[r2SCAN+rVV10, harmonic] tetragonal CsAgSe (P4/nmm): highest phonon frequency calculated with r2SCAN = 149 1/cm, S_vib(298 K, r2SCAN) = 156.9 J/(mol K), softest unstable phonon frequency calculated with the r2SCAN functional (negative, or 0 if there is none) = 0 1/cm, one-dimensional root-mean-square displacement of silver at 0 K from r2SCAN = 0.0572 Å, average vibrational frequency of Ag (r2SCAN) = 61 1/cm, vdW-corrected r2SCAN mean force constant ⟨k⟩ of Ag atoms = 29 N/m
[r2SCAN+rVV10, harmonic] hexagonal Sc2SbTe (P6_3/mmc): highest phonon frequency calculated with r2SCAN = 234 1/cm, S_vib(298 K, r2SCAN) = 142.8 J/(mol K), softest unstable phonon frequency calculated with the r2SCAN functional (negative, or 0 if there is none) = 0 1/cm, one-dimensional root-mean-square displacement of tellurium at 0 K from r2SCAN = 0.0366 Å, average vibrational frequency of Te (r2SCAN) = 111 1/cm, average force constant of the Te atoms from the r2SCAN meta-GGA = 102 N/m